| compound | symmetry | theory | remark | result | experiment |
|---|---|---|---|---|---|
| orthorhombic PtNiCa₂P₂ | Pmc2₁, #26 | HSE06 hybrid DFT | - | calculated minimum vertical gap between the valence and conduction bands 0.48 eV; calculated Eg (with SOC) 0.23 eV; calculated minimum vertical band gap in the presence of SOC 0.40 eV | - |
| cubic Au₃Tm₃Sb₄ | I4̄3d, #220 | HSE06 hybrid DFT | 4f levels left out | calculated minimum vertical gap between the valence and conduction bands 1.17 eV; calculated Eg (with SOC) 0.88 eV; calculated minimum vertical band gap in the presence of SOC 1.05 eV | - |
| rhombohedral indium monoselenide | R3m, #160 | HSE06+D3 | - | calculated minimum vertical gap between the valence and conduction bands 1.13 eV; calculated Eg (with SOC) 1.10 eV; ρ 5.72 g cm⁻³; decomposition energy ΔEd (compound minus competing phases) 7 meV/atom | smallest direct gap = 1.35 eV (rhombohedral), band gap = 1.25 eV (γ, single crystal, 298 K, PL peak energy, exfoliated multilayer flake about 20 nm thick, photoluminescence), density = 5.59 g/cm³ (rhombohedral) |
| tetragonal SrCsBr₂Cl | P4/mbm, #127 | HSE06 hybrid DFT | - | calculated minimum vertical gap between the valence and conduction bands 5.92 eV; calculated Eg (with SOC) 5.75 eV; calculated minimum vertical band gap in the presence of SOC 5.75 eV | - |